* Mg2CdZnO4 in I-42m, tetragonal, hydrogen interstitial, Δμ at the growth limit of lowest defect ΔH_f: r2SCAN with HSE06 band edges formation energy in the +1 charge state with the Fermi level at the valence band maximum -1.33 eV, formation energy in the 0 charge state with the Fermi level at the valence band maximum 1.58 eV
* Cu2SiSe3 in Cc, Si on Cu's site, site 4a at 0.01 0.25 0.5, in the growth that favours it most: r2SCAN with HSE06 band edges (remark: further charges may be stable) formation energy in the +3 charge state with the Fermi level at the valence band maximum 1.63 eV, formation energy in the +2 charge state with the Fermi level at the valence band maximum 1.95 eV, formation energy in the +1 charge state with the Fermi level at the valence band maximum 2.10 eV, formation energy in the 0 charge state with the Fermi level at the valence band maximum 3.04 eV, formation energy in the -1 charge state with the Fermi level at the valence band maximum 3.84 eV
* Ba2YGaTe5 in Cmc21, Ga vacancy, in the growth that favours it most: r2SCAN+rVV10 with HSE06 band edges (remark: further charges may be stable) formation energy in the +1 charge state with the Fermi level at the valence band maximum 0.52 eV, formation energy in the -1 charge state with the Fermi level at the valence band maximum 1.75 eV, formation energy in the -2 charge state with the Fermi level at the valence band maximum 2.84 eV, formation energy in the -3 charge state with the Fermi level at the valence band maximum 3.78 eV
* ilmenite TiSnO3, substitutional indium impurity at the tin site, Δμ at the growth limit of lowest defect ΔH_f: r2SCAN+rVV10 with HSE06 band edges (remark: further charges may be stable) formation energy in the 0 charge state with the Fermi level at the valence band maximum 1.04 eV, formation energy in the -1 charge state with the Fermi level at the valence band maximum 1.29 eV
* BaMg3(CO3)4 in R32, rhombohedral, hydrogen interstitial, Δμ at the growth limit of lowest defect ΔH_f: r2SCAN with HSE06 band edges formation energy in the +1 charge state with the Fermi level at the valence band maximum -1.71 eV, formation energy in the -1 charge state with the Fermi level at the valence band maximum 5.47 eV
* SrSbS2F in P-1, triclinic, strontium-on-antimony antisite defect, 2i, frac. coords. 0.27 0.6 0.63, growth conditions minimizing the defect's E_form: r2SCAN+rVV10 with HSE06 band edges formation energy in the +1 charge state with the Fermi level at the valence band maximum -0.35 eV, formation energy in the 0 charge state with the Fermi level at the valence band maximum 1.24 eV, formation energy in the -1 charge state with the Fermi level at the valence band maximum 2.17 eV
* GaAlP2 in P-4m2, Ga vacancy, in the growth that favours it most: r2SCAN with HSE06 band edges (remark: further charges may be stable) formation energy in the -3 charge state with the Fermi level at the valence band maximum 7.51 eV
* Bi3Al5O12 in Ia-3d, F on O's site, in the growth that favours it most: r2SCAN with HSE06 band edges (remark: further charges may be stable) formation energy in the +1 charge state with the Fermi level at the valence band maximum -1.27 eV